Simulation summary

crystal  symmetry  theory  incompressibility [GPa]
tetragonal NdMn2Si2  I4/mmm, #139  r²SCAN  91
cubic K4Ni3Si12P8  Pm-3n, #223  r²SCAN  80